tetragonal SrCaPd$_{5}$Ge$_{2}$ (P4/mmm); r2SCAN meta-GGA; unit cell volume (Z = 1) 168.8 Å³
tetragonal PdNi$_{4}$AlP (P4/mmm); SevenNet-0 (machine-learned potential); unit cell volume 85.24 Å³; number of formula units Z 1; volume per atom 12.18 Å³
tetragonal Mo$_{2}$CuAl$_{5}$ (P4/mmm); EAM (force field); unit cell volume 130.8 Å³; number of atoms in the cell 8
monoclinic ZrScPd$_{16}$ (C2/m); PET-MAD-S 1.6 (machine-learned potential); volume of the conventional unit cell (Z = 2) 555.6 Å³
tetragonal URhGeO (P4/nmm); r2SCAN meta-GGA; unit-cell volume (Z = 2) 133.4 Å³
tetragonal Ti$_{2}$InGa (P4/mmm); LAK; unit cell volume 72.21 Å³; number of formula units Z 1
orthorhombic Rh$_{2}$CuNiAl$_{2}$ (Fmm2); DFT (PBEsol); cell volume V 362.2 Å³; number of formula units Z 4; volume per atom 15.09 Å³
orthorhombic K$_{2}$TlBr$_{3}$ (Immm); SevenNet-0 (machine-learned potential); unit cell volume 456.2 Å³; number of atoms in the cell 12
tetragonal HfTiMoCu (P4mm); r2SCAN meta-GGA; volume of the conventional unit cell (Z = 1) 65.28 Å³
hexagonal Zr$_{2}$Zn$_{2}$GaSn (P-6m2); DFT (PBEsol); volume of the unit cell 107.6 Å³; number of formula units Z 1; volume per atom 17.94 Å³
monoclinic Ca$_{4}$Mg$_{2}$Zn$_{3}$ (C2/m); r2SCAN meta-GGA; cell volume 488.2 Å³; number of formula units Z 2
monoclinic PoTeSe$_{4}$ (P2/m); rVV10; unit cell volume 352.9 Å³; number of atoms in the cell 12
tetragonal Na$_{2}$CdSnTe$_{4}$ (I-4); r2SCAN meta-GGA; volume of the conventional unit cell (Z = 2) 613.9 Å³
triclinic Mg$_{4}$Sn$_{3}$GeAs$_{8}$ (P1); PET-MAD-S 1.6 (machine-learned potential); cell volume (16 atoms) 433.2 Å³
orthorhombic Pt$_{4}$Co$_{2}$PdNi (Amm2); PET-OMat-S (machine-learned potential); unit cell volume (16 atoms) 224.4 Å³
orthorhombic KY$_{2}$CuS$_{4}$ (Cmcm); DFT (PBEsol); conventional cell volume (32 atoms) 702.2 Å³